Calculated properties

Formula  Space group  Method  Result
TiZn2 Laves phase  -  r2SCAN  unit cell volume (Z = 4) 177.1 Å³; volume per atom 14.76 Å³
zinc-blende gallium antimonide  -  PBEsol+D3  unit cell volume 229.0 Å³; number of atoms in the cell 8
Li2B2Se3S  C2  rMS-RPBEl  unit cell volume 278.4 Å³; number of formula units Z 2; volume per atom 17.40 Å³
VCo  Pm-3m  TM  unit cell volume 23.84 Å³; number of formula units Z 1